Formula  System  Theory  Remark  Result
sodium-silicon-oxygen glass (22.2 at.% Na, 22.2 at.% Si and 55.6 at.% O)  Ti_{Si} defect  HSE  this method failed its lab check; a learned potential made the glass; HSE06 spreads holes too much in silica  site-to-site spread (1σ) of the (0/-1) transition level above the valence band maximum 0.10 eV
scandium-oxygen glass (40 at.% Sc and 60 at.% O)  Si_{Sc} defect  HSE  this method failed its lab check; a learned potential made the glass; the carrier often lies away from the defect  site-to-site spread (1σ) of the (+1/0) transition level above the valence band maximum 0.20 eV; site-to-site spread (1σ) of the (0/-1) transition level above the valence band maximum 0.50 eV
Si₃N₄ glass  As_{N} defect  HSE  this method failed its lab check in oxides; a learned potential made the glass  site-to-site spread (1σ) of the (+1/0) transition level above the valence band maximum 0.41 eV
amorphous Al3O3N  F on O's site  HSE  this method failed its lab check in oxides; a learned potential made the glass; often metastable  site-to-site spread (1σ) of the (+1/0) transition level above the valence band maximum 0.54 eV